We ran DFT (r2SCAN) on GaAsO4 (I41md) and found that its crystallographic density D<sub>x</sub> is 6.05 g/cm³, its E<sub>hull</sub> (compound itself excluded from the hull) is 54 meV atom⁻¹ and its atomization energy per atom is 4.44 eV atom⁻¹. As measured, GaAsO4 (hexagonal, P3121) has a density of 4.2 g/cm³. We ran r2SCAN+rVV10 on Sr2CuO2Br (R-3m) and found that its crystallographic density D<sub>x</sub> is 4.43 g/cm³ and its atomization energy per atom is 4.83 eV atom⁻¹.